Computed values

With HSE06, we obtain for La4Pt (P2/m) a unit cell volume (5 atoms) of 184.2 Å³ and a volume per atom of 36.84 Å³.

With r2SCAN, we obtain for ZrS (zirconium monosulfide) (P4/nmm) a unit cell volume (4 atoms) of 72.10 Å³.

With AM05, we obtain for TaWMo3 (I4mm) a unit cell volume (Z = 2) of 156.9 Å³ and a volume per atom of 15.69 Å³.

Calculations on the yttrium aluminum nitride YAlN2 (Pna2_1) with r2SCAN yield a unit cell volume of 219.4 Å³ and a number of formula units Z of 4.